Simulation summary

With HSE06, we obtain for Lu on the Sr site (Lu<sub>Sr</sub>) in SrLuCuS<sub>3</sub> (No. 63) a charge-state transition level (+/0) referenced to the VBM of 2.23 eV and a donor ionization energy (+/0) of 0.04 eV.
With r²SCAN+U, we obtain for VP<sub>4</sub>O<sub>12</sub> (No. 60) a c-axis electron effective mass of 5.5 m_e.
Calculations on CaP4O11 (Cmce) with r²SCAN shifted to the HSE06 gap yield a real part of the refractive index for E ∥ a at 589 nm of 1.49, a n<sub>b</sub>(589 nm) of 1.52 and a refractive index along the c axis at 589 nm of 1.51. Experiment gives CaP4O11 (phase not stated) a refractive index of 1.499 (at 589 nm, greatest principal value) and a refractive index of 1.47 (at 589 nm, least principal value).
Calculations on La<sub>3</sub>Ga<sub>3</sub>Sb<sub>2</sub>O<sub>12</sub> (No. 230) with r2SCAN yield a calculated density of 6.16 g/cm³ and a cohesive energy of 5.44 eV/atom.
With r2SCAN, we obtain for the (101) Mg<sub>3</sub>Au<sub>2</sub>Sn surface (No. 123) (outermost layer Au, subsurface Mg) a specific surface energy of 0.92 J/m².
Calculations on Mn<sub>2</sub>Ga<sub>5</sub> (No. 127) (T = 600 K) with r2SCAN (remark: metallic, and in good metals electrons carry most of the heat; by PBEsol, their part is 21 W/(m K) at 300 K; the lattice part leaves out scattering by electrons, so may be too high) yield an a-axis phonon thermal conductivity κ<sub>ph</sub> of 1.7 W m-1 K-1, a lattice thermal conductivity along the b axis of 1.7 W m-1 K-1 and a κ<sub>L</sub> along c of 4.1 W m-1 K-1.
Calculations on NaCeIn<sub>2</sub>Cl<sub>6</sub> (No. 12) with HSE06 yield a calculated VBM–CBM gap of 4.00 eV.
Calculations on PbHfBr<sub>6</sub> (No. 12) with r²SCAN+rVV10 yield a hole density-of-states effective mass of 2.5 m_e, an effective density of states in the valence band at 300 K of 9.6e+19 cm^-3 and an energy separation between the two highest valence bands of 0.23 eV.
Calculations on Ba(AsF<sub>3</sub>)(AsF<sub>6</sub>)<sub>2</sub> (No. 19) with r2SCAN yield a Ba 5p orbital occupancy per atom of 6.0, an occupied Ba 5p band centre relative to the VBM of -9.36 eV, an As 4s orbital occupancy per atom of 0.9, an occupied As 4s band centre relative to the VBM of -7.28 eV, an As 4p orbital occupancy per atom of 1.0 and an occupied As 4p band centre relative to the VBM of -4.57 eV.
With r²SCAN+U, we obtain for RaCu<sub>2</sub>O<sub>3</sub> (No. 65) a bulk elastic modulus of 93 GPa.
Calculations on NbPdZn2 (P4mm) with r2SCAN yield an enthalpy of formation of -0.33 eV/atom.
With r²SCAN+D3(BJ), we obtain for carbon dioxide (No. 136) an effective mass of electrons of 0.70 m_e.
Calculations on ZnIr<sub>2</sub>Se<sub>4</sub> (No. 227) (T = 600 K) with r2SCAN yield a frequency at 50% cumulative lattice thermal conductivity of 46 cm⁻¹ and a frequency at 90% cumulative lattice thermal conductivity of 90 cm⁻¹.
Calculations on C<sub>7</sub>H<sub>11</sub>MnN<sub>2</sub>O<sub>4</sub>P (No. 4) with r²SCAN+rVV10 yield a V/N of 9.2 Å³ per atom.
Calculations on interstitial O in anatase TiO2 (I41/amd) with r²SCAN with HSE06 band edges (remark: further charges may be stable) yield a charge-state transition level (0/2-) referenced to the VBM of 2.71 eV and a charge-state transition level (0/2-) under the CBM of 0.92 eV.
Calculations on Ca<sub>i</sub> diffusion in corundum aluminum oxide (q = +2) with r2SCAN yield a migration barrier in all three dimensions of 3.19 eV.